Simulation summary

| compound | symmetry | theory | maximum eigenvalue of the hole effective-mass tensor [m_e] | splitting between the top two valence bands at the VBM [eV] | minimum interband spacing to the next-higher band over near-edge electron states [eV] | smallest energy separation to the next band among states near the valence band maximum [eV] | averaged effective mass of the heavier carrier type (electron or hole) [m_e] | electron–hole directional contrast |
|---|---|---|---|---|---|---|---|---|
| CaAl₂As₂ | R-3m, No. 166 | r2SCAN+rVV10 | 0.53 | 1.52 | 0.24 | 1.42 | 0.35 | 31.8 |